{"formula": "K2Ca2Si2O7", "sg": "P-31m, no. 162", "xc": "r2SCAN+rVV10", "unit-cell volume (13 atoms) [Å³]": 172.8, "volume per atom [Å³]": 13.29}
{"formula": "Mo2InGaO8", "sg": "Imm2", "xc": "DFT (PBEsol)", "unit-cell volume (24 atoms) [Å³]": 270.1, "volume per atom [Å³]": 11.25}
{"formula": "Hf2Ta2TeS3Se4", "sg": "Cm, no. 8", "xc": "rev-vdW-DF2", "unit-cell volume [Å³]": 550.7, "number of atoms in the cell": 24}
{"formula": "Y3ScIn4", "sg": "P4/mmm", "xc": "r2SCAN+rVV10", "unit-cell volume (Z = 1) [Å³]": 200.5}
{"formula": "ThPb3", "sg": "Pm-3m, no. 221", "xc": "r2SCAN meta-GGA", "unit-cell volume (Z = 1) [Å³]": 117.2}
{"formula": "Ca2MnCuSi2", "sg": "Pccm, no. 49", "xc": "r2SCAN meta-GGA", "unit-cell volume [Å³]": 239.5, "number of formula units Z": 2}
{"formula": "NaHCl2", "sg": "C2/m, no. 12", "xc": "r2SCAN meta-GGA", "unit-cell volume (8 atoms) [Å³]": 182.3}
{"formula": "Nd2ReO5", "sg": "I4/m, no. 87", "xc": "r2SCAN meta-GGA", "unit-cell volume (32 atoms) [Å³]": 460.5, "volume per atom [Å³]": 14.39}
{"formula": "Li7Ir6In3", "sg": "R-3m, no. 166", "xc": "r2SCAN meta-GGA", "unit-cell volume (hexagonal axes, Z = 3) [Å³]": 690.2, "volume per atom [Å³]": 14.38}
{"formula": "zincblende gallium antimonide", "sg": "F-43m, no. 216", "xc": "PET-OMat-S (machine-learned potential)", "unit-cell volume [Å³]": 240.1, "number of formula units Z": 4}
{"formula": "In2AlAs2Sb", "sg": "I-4m2, no. 119", "xc": "r2SCAN meta-GGA", "unit-cell volume [Å³]": 341.6, "number of formula units Z": 2}
{"formula": "TlS", "sg": "Fm-3m", "xc": "DFT (PBEsol)", "unit-cell volume [Å³]": 187.5, "number of atoms in the cell": 8}
{"formula": "magnesium acetylide (MgC2)", "sg": "C2/c, no. 15", "xc": "r2SCAN meta-GGA", "unit-cell volume (12 atoms) [Å³]": 145.9, "volume per atom [Å³]": 12.16}
{"formula": "SnMgO2", "sg": "P21/m, no. 11", "xc": "MACE-MPA-0+D3(BJ) (machine-learned potential)", "unit-cell volume (8 atoms) [Å³]": 124.8, "volume per atom [Å³]": 15.60}
{"formula": "Mg2GeSeBrCl3", "sg": "P-3m1, no. 164", "xc": "r2SCAN meta-GGA", "unit-cell volume [Å³]": 413.8, "number of formula units Z": 2, "volume per atom [Å³]": 25.86}
{"formula": "BaAlGa3O7", "sg": "P63", "xc": "r2SCAN meta-GGA", "unit-cell volume [Å³]": 298.3, "number of formula units Z": 2}
{"formula": "ScIn2AlN4", "sg": "C2/m, no. 12", "xc": "r2SCAN meta-GGA", "unit-cell volume [Å³]": 180.9, "number of formula units Z": 2, "volume per atom [Å³]": 11.30}
{"formula": "Hf2ZnP", "sg": "P21/m, no. 11", "xc": "r2SCAN meta-GGA", "unit-cell volume (8 atoms) [Å³]": 135.0}
{"formula": "FeTaSe4", "sg": "Cm, no. 8", "xc": "r2SCAN+rVV10", "unit-cell volume [Å³]": 246.9, "number of formula units Z": 2}
{"formula": "Co2NiCu", "sg": "C2/m, no. 12", "xc": "EAM (force field)", "unit-cell volume (8 atoms) [Å³]": 89.83}
{"formula": "Sc15Ru20In4Ga", "sg": "I4/m", "xc": "r2SCAN meta-GGA", "unit-cell volume (80 atoms) [Å³]": 1290}
{"formula": "Y2SnTe4", "sg": "C2/m, no. 12", "xc": "DFT (PBEsol)", "unit-cell volume (Z = 2) [Å³]": 478.9}
{"formula": "Ti3Ag3Pt2", "sg": "R-3m, no. 166", "xc": "SevenNet-l3i5 (machine-learned potential)", "unit-cell volume (hexagonal axes, Z = 3) [Å³]": 400.6}
{"formula": "B2 LuIr", "sg": "Pm-3m", "xc": "MS2", "unit-cell volume (2 atoms) [Å³]": 36.52}
{"formula": "BaSrH2Cl2", "sg": "P4/nmm, no. 129", "xc": "HSE06 hybrid DFT", "unit-cell volume [Å³]": 259.2, "number of atoms in the cell": 12}
{"formula": "B15PN16", "sg": "Cmc21, no. 36", "xc": "HSE06+D3", "unit-cell volume (128 atoms) [Å³]": 1162, "volume per atom [Å³]": 9.080}
{"formula": "RbBaSnNbO6", "sg": "P4/nmm", "xc": "r2SCAN meta-GGA", "unit-cell volume [Å³]": 273.6, "number of formula units Z": 2}
{"formula": "Y5P", "sg": "R-3m, no. 166", "xc": "r2SCAN meta-GGA", "unit-cell volume (hexagonal axes, Z = 3) [Å³]": 562.0, "volume per atom [Å³]": 31.22}
{"formula": "NiSbAs", "sg": "Pca21, no. 29", "xc": "r2SCAN meta-GGA", "unit-cell volume [Å³]": 217.8, "number of atoms in the cell": 12}
{"formula": "Ti2NbIr", "sg": "P42/mmc, no. 131", "xc": "r2SCAN meta-GGA", "unit-cell volume (8 atoms) [Å³]": 129.1}
{"formula": "SnBiSbTe4", "sg": "I-4m2, no. 119", "xc": "DFT-LDA", "unit-cell volume (14 atoms) [Å³]": 464.8}
{"formula": "Zr6RuIn2", "sg": "P-62m", "xc": "DFT (PBEsol)", "unit-cell volume (Z = 1) [Å³]": 190.6, "volume per atom [Å³]": 21.18}